| Compound | Space group | Method | Single-layer strain on separation from the parent crystal [%] | Basal spacing of the crystal [Å] | d$_{min}$ (interlayer, atom to atom) [Å] |
|---|---|---|---|---|---|
| Zr5Se8 | Cm | r2SCAN+rVV10 | 0.0 | 12.71 | 3.70 |